Task: estimate the r2SCAN+rVV10 with HSE06 band edges result for antisite indium on the copper sublattice (In_Cu) in chalcopyrite copper indium telluride (remark: further charges may be stable).
Answer: (2+/0) charge transition level above the VBM 0.77 eV and (2+/0) charge transition level below the CBM 0.25 eV

Q: What does PBE0 give for a vacancy–germanium defect pair (Va_Ga–Ge_Ga) in beta-gallium oxide (No. 12)?
A: The (0/2-) charge transition level above the VBM is 1.98 eV.

Task: estimate the PBE0 result for Zr on Si's site next to interstitial Na in alpha-quartz SiO2 (P3221) (remark: the host may rearrange around Zr_Si–Na_i(-1)).
Answer: (1+/1-) charge transition level above the VBM 6.70 eV

Task: estimate the PBE0 result for a silicon–lutetium defect pair (Si_Hf–Lu_Hf) in monoclinic hafnium oxide (No. 14) (remark: the host may rearrange around Lu_Hf–Si_Hf(+1)).
Answer: (1+/0) charge transition level above the VBM 0.83 eV